Crystal, Space group, System, Method, Remark, Result
α-aluminum(III) oxide, "R3̄c, rhombohedral", Ge on the Al site complexed with Ge on the Al site, hybrid DFT (HSE06), some electrons of Ge_Al–Ge_Al(-4) may be the host's own, (2−/4−) level relative to the valence band maximum 7.91 eV; (2−/4−) level's depth below the conduction band minimum 0.19 eV
barium magnesium bismuth antimonide Ba₂MgBiSb, "Cmc2₁, orthorhombic", -, r2SCAN+rVV10, -, bulk elastic modulus 31 GPa
cubic ScNi₂(111)/hexagonal beryllium oxide (112̄0) interface, -, -, r2SCAN+rVV10, -, minimum interfacial distance 2.07 Å; interface dipole barrier 0.50 eV
Zn₄B₆O₁₂Te, "I4̄3m, cubic", calculated at 600 K, DFT (r2SCAN), -, κ_lat without phonon-isotope scattering 7.1 W/(m K); ρc_v 3.43 MJ/(m³ K); specific-heat-weighted anharmonic phonon linewidth in percent of frequency 2.4; cubic anharmonic force as a percentage of the harmonic force at classical thermal displacements 17
strontium digermanide, "R3̄m, rhombohedral", -, DFT (r2SCAN), -, "absorption cross section per particle volume (C_abs/V) for a small sphere immersed in water, 400 to 700 nm 8.3 μm²/μm³; absorption cross section per particle volume (C_abs/V) for a small sphere immersed in water, 700 to 1350 nm 1.9 μm²/μm³"
dicalcium cuprate, "Immm, orthorhombic", -, vdW-DF-cx, -, C33 276 GPa; C44 104 GPa; C66 41.6 GPa
Li2FeBr4, Cmmm, -, r2SCAN+U, -, energy above the convex hull 2 meV/atom; mass per unit volume 3.94 g/cm³
InAs₁₋ₓSbₓ (x = 0.1875)/InₓAl₁₋ₓAs (x = 0.6875) on In₀.₈₁₂₅Al₀.₁₈₇₅As(001), -, -, HSE06 with spin–orbit coupling, -, conduction-band offset (In₀.₆₈₇₅Al₀.₃₁₂₅As minus InAs₀.₈₁₂₅Sb₀.₁₈₇₅) 0.361 eV; valence-band offset (InAs₀.₈₁₂₅Sb₀.₁₈₇₅ minus In₀.₆₈₇₅Al₀.₃₁₂₅As) 0.423 eV; calculated band gap Eg of InAs₀.₈₁₂₅Sb₀.₁₈₇₅ 0.110 eV; calculated band gap Eg of In₀.₆₈₇₅Al₀.₃₁₂₅As 0.894 eV
Rh₂Zn₅ intermetallic, "Pbam, orthorhombic", -, DFT (r2SCAN), -, average QTAIM atomic volume of Rh 17.6 Å^3; average QTAIM atomic volume of Zn 13.3 Å^3
magnesium iron nickel antimonide MgFe₂Ni₃Sb₃, "Imm2, orthorhombic", -, DFT (r2SCAN), -, bulk elastic modulus 110 GPa
Ta₂Co intermetallic, "I4/mcm, tetragonal", -, DFT (r2SCAN), -, bulk elastic modulus 237 GPa
CsScCrCl6, C2, -, r2SCAN+U+rVV10, -, Curie–Weiss θ 1.9 K
manganese(II) antimonate, "P321, trigonal", -, r2SCAN+U, -, in-plane (ab) hole effective mass 6.6 m₀; effective hole mass along the crystallographic c axis 30 m₀
yttrium manganese silicide YMn₅Si₃, "Cmcm, orthorhombic", -, DFT (r2SCAN), -, calculated bandgap 0.00 eV
barium aluminum nitride Ba₃Al₂N₄, "Pnna, orthorhombic", calculated at 600 K, DFT (r2SCAN), -, frequency ω at which the normalized cumulative κL reaches 50% 218 cm⁻¹; frequency ω at which the normalized cumulative κL reaches 90% 443 cm⁻¹
ScNi4In8, I4/mmm, -, DFT (r2SCAN), -, bulk elastic modulus 99 GPa
ordered RbMgAs₀.₅Sb₀.₅, "P4mm, tetragonal", -, optPBE-vdW, without LO-TO splitting, maximum zone-center phonon frequency (no LO-TO splitting) 267 cm⁻¹
zinc indium tin phosphide ZnIn₂SnP₄, "I4̄2m, tetragonal", -, "a learned potential, on slabs that it relaxed and DFT didn't", -, "mean surface energy γ of the equilibrium morphology (slabs relaxed by ML force field, not by DFT) 0.96 J m-2; area fraction of the dominant facet family in the Wulff shape (MLIP-relaxed slabs, no DFT relaxation) 43 %; flatness of the Wulff polyhedron based on surface slabs relaxed only with a machine-learned force field 1; Wulff shape elongation (MLIP-relaxed slabs, no DFT relaxation) 1.03; equilibrium morphology sphericity (slabs optimised by ML potential, not by DFT) 0.949"
lanthanum(III) selenite, "Pnma, orthorhombic", "C on the O site, Wyckoff 8d, x = 0.06, y = 0.66, z = 0.76", r2SCAN with HSE06 band edges, further charges may be stable, (4+/2+) level relative to the valence band maximum 1.26 eV; (4+/2+) level's depth below the conduction band minimum 3.80 eV; (2+/+) level relative to the valence band maximum 1.54 eV; (2+/+) level's depth below the conduction band minimum 3.52 eV; (+/0) level relative to the valence band maximum 2.20 eV; (+/0) level's depth below the conduction band minimum 2.85 eV
AlTaO4, Pnc2, -, DFT (r2SCAN), -, C11 415 GPa; C12 170 GPa; C13 106 GPa; C22 391 GPa; C23 181 GPa; C33 326 GPa
orthorhombic TcP₃(100) on rhombohedral alumina(011̄2), -, -, r2SCAN+rVV10 with HSE06 band edges, -, valence-band offset (TcP₃ minus Al₂O₃) 4.14 eV; conduction-band offset (TcP₃ minus Al₂O₃) -3.10 eV
Tc₃Co intermetallic, "P6₃/mmc, hexagonal", (303̄1) facet, DFT (r2SCAN), -, work function Φ 4.82 eV
potassium silver arsenide K₃Ag₃As₂, "R3̄m, rhombohedral", -, a thermal average over PBEsol's bands (fitted to HSE06's), -, m*_cond (electrons) 0.29 m₀
Sc₂Au₆Zn intermetallic, "P4₂/mnm, tetragonal", -, DFT (r2SCAN), -, DOS(EF) 0.36 per eV per atom